DFT results

Task: estimate the r2SCAN+U result for Bi6CoO8(SO4)2 (space group C2).
Answer: heat capacity at constant volume (50 K) 145 J/(mol K), heat capacity at constant volume (100 K) 258 J/(mol K), heat capacity at constant volume (200 K) 392 J/(mol K), heat capacity at constant volume (298 K) 470 J/(mol K), heat capacity at constant volume (600 K) 568 J/(mol K) and heat capacity at constant volume (1000 K) 600 J/(mol K)